First-principles data

Task: estimate the DFT-r2SCAN result for Zr4RuIr3 (space group I4/mmm).
Answer: mean Bader charge (Zr) 1.69 e, mean Bader charge (Ru) -1.16 e and mean Bader charge (Ir) -1.87 e

Task: estimate the MACE-MPA-0 (machine-learned potential) result for YAgSnPbS4 (space group No. 10).
Answer: elastic Debye temperature 222.9 K

Task: estimate the r2SCAN with HSE06 band edges result for N on O's site in spinel ZnIn2O4 (space group Fd-3m) (in the growth that favours it most).
Answer: formation energy with Fermi level at valence band top (charge +1) 1.53 eV, formation energy with Fermi level at valence band top (charge 0) 2.84 eV and formation energy with Fermi level at valence band top (charge -1) 4.91 eV

Task: estimate the MS1 result for FeAlGe (iron aluminum germanide) (space group No. 107).
Answer: calculated band gap 0.00 eV